Simulation summary

Within r²SCAN+rVV10, CaPuTe2 [P-3m1] is found to have a states at the Fermi level per eV per atom of its element (Ca 3d) of 0.042, a states at the Fermi level per eV per atom of its element (Pu 6d) of 0.28, a states at the Fermi level per eV per atom of its element (Pu 5f) of 0.86, a states at the Fermi level per eV per atom of its element (Te 5s) of 0.001 and a states at the Fermi level per eV per atom of its element (Te 5p) of 0.036. Within r2SCAN, Y2Co3NiAs4 [P-4m2] is found to have a states at the Fermi level per eV per atom of its element (Y 4d) of 0.37, a states at the Fermi level per eV per atom of its element (Co 3d) of 0.52, a states at the Fermi level per eV per atom of its element (Ni 3d) of 0.30, a states at the Fermi level per eV per atom of its element (As 4s) of 0.029 and a states at the Fermi level per eV per atom of its element (As 4p) of 0.19.